We ran r2SCAN meta-GGA on MgRhP [Pnma, orthorhombic] (remark: metallic, and in good metals electrons carry most of the heat) and found that its Pugh ratio (K/G) is 2.42, its P-wave velocity V<sub>P</sub> is 6.16 km/s, its shear-wave speed c<sub>s</sub> is 3.18 km/s, its average sound velocity is 3.56 km/s, its Θ<sub>D</sub> is 432 K and its theoretical minimum κ<sub>L</sub> is 1.2 W/(m K). We ran HSE06 + spin-orbit coupling on SrCaSn<sub>2</sub>Te<sub>4</sub> [P2/m, monoclinic] and found that its thermopower of the undoped material at 900 K assuming DOS-proportional scattering is 91 uV/K. We ran r2SCAN meta-GGA on WPt2 [I4/mmm] (on the lattice of TaPt2) and found that its calculated E<sub>gap</sub> is 0.00 eV. We ran DD-RSH-CAM with spin-orbit coupling on SiTeS [P2<sub>1</sub>/c, monoclinic] and found that its calculated E<sub>gap</sub> is 3.34 eV.